Calculated properties

tetragonal CdBaPF (P4/nmm) was studied in r²SCAN shifted to the HSE06 gap, where its refractive index at 589 nm (across c) equals 3.01 and its refractive index at 589 nm (along c) equals 2.71. Within r²SCAN shifted to the HSE06 gap, Mn(IO3)2 (P21) is found to have a refractive index at 589 nm (along b) of 1.91, a refractive index at 589 nm (at 12° from a) of 2.16 and a refractive index at 589 nm (at 12° from c) of 2.18. triclinic C41H35FeNP2 (P1) was studied in r²SCAN+rVV10 shifted to the HSE06 gap, where its refractive index at 589 nm (at 55° from c) equals 1.84, its refractive index at 589 nm (at 33° from b) equals 1.87 and its refractive index at 589 nm (nearly perpendicular to the bc plane) equals 2.03. rhombohedral AcIBrF (R3m) was studied in r²SCAN shifted to the HSE06 gap + spin-orbit coupling, where its refractive index at 589 nm (across c) equals 1.96 and its refractive index at 589 nm (along c) equals 1.99.